With r²SCAN, we obtain for ordered Ta0.3Nb0.7 (C2/m, no. 12) a N(EF) with SOC of 1.34 per eV per atom and an atomization energy per atom with SOC of 6.70 eV atom⁻¹.
Calculations on ZrSb (P63/mmc) with r2SCAN+rVV10 yield a N(EF) with SOC of 0.65 per eV per atom.
Calculations on LaAg2Sn2 (I4/mmm, no. 139) with r²SCAN yield a N(EF) with SOC of 0.26 per eV per atom.
With r²SCAN, we obtain for Nb14MoSn (P4/mmm) a N(EF) with SOC of 1.12 per eV per atom.
Calculations on ScIrPtGa (Pmmm, no. 47) with r²SCAN yield a N(EF) with SOC of 0.39 per eV per atom.
Calculations on TiPd9Te2 (P4/mmm, no. 123) with r²SCAN yield a N(EF) with SOC of 0.72 per eV per atom.
Calculations on La2Pd5Au5 (Pmmm, no. 47) with r²SCAN yield a N(EF) with SOC of 0.30 per eV per atom.
Calculations on SrTiSn3 (P6_3/mmc, no. 194) with r²SCAN yield a N(EF) with SOC of 0.50 per eV per atom.
With r²SCAN, we obtain for ScAuGe (Pnma, no. 62) a N(EF) with SOC of 0.12 per eV per atom.
Calculations on Y5Au2Bi (I4/mcm, no. 140) with r²SCAN yield a N(EF) with SOC of 0.85 per eV per atom.
Calculations on PdSbF6 (Fm-3m, no. 225) with r²SCAN yield a N(EF) with SOC of 0.13 per eV per atom.
Calculations on LaIr2Ga5 (Immm, no. 71) with r²SCAN yield a N(EF) with SOC of 0.39 per eV per atom.
Calculations on ZrTi2Te6 (P-31m, no. 162) with r2SCAN+rVV10 yield a N(EF) with SOC of 0.39 per eV per atom.
With r²SCAN, we obtain for NbPt9Al2 (P4/mmm, no. 123) a N(EF) with SOC of 0.40 per eV per atom and an atomization energy per atom with SOC of 5.70 eV atom⁻¹.
With r²SCAN, we obtain for PtCu (P-6m2, no. 187) a N(EF) with SOC of 0.41 per eV per atom and an atomization energy per atom with SOC of 4.67 eV atom⁻¹.
Calculations on NaYbSe2 (R-3m, no. 166) with r²SCAN yield a N(EF) with SOC of 0.83 per eV per atom.
With r²SCAN, we obtain for LaIr2In5 (Immm, no. 71) a N(EF) with SOC of 0.44 per eV per atom.
With r²SCAN, we obtain for alpha-Ta3P a N(EF) with SOC of 0.46 per eV per atom and an atomization energy per atom with SOC of 7.16 eV atom⁻¹.
With r²SCAN, we obtain for Ni9SbAs2 (P4/mmm, no. 123) a N(EF) with SOC of 0.84 per eV per atom.
With r²SCAN, we obtain for Ba2PdAu3Zn4 (P-4m2, no. 115) a N(EF) with SOC of 0.46 per eV per atom.
With r2SCAN+rVV10, we obtain for BaAu2Bi4 (Cmmm, no. 65) a N(EF) with SOC of 0.37 per eV per atom.
Calculations on Ta3Cr3N (Fd-3m, no. 227) with r²SCAN yield a N(EF) with SOC of 0.61 per eV per atom and an atomization energy per atom with SOC of 5.81 eV atom⁻¹.
Calculations on BiCoPtO6 (P-31c, no. 163) with r2SCAN+U yield a N(EF) with SOC of 0.22 per eV per atom.
Calculations on ZrAuZn (P6_3/mmc, no. 194) with r²SCAN yield a N(EF) with SOC of 0.44 per eV per atom.